When monoclinic Ba3Eu2MoO9 (C2/m) is calculated with DFT-r2SCAN, the energy above hull is 31 meV/atom, the cohesive energy is 5.68 eV/atom and the density is 6.62 g/cm³.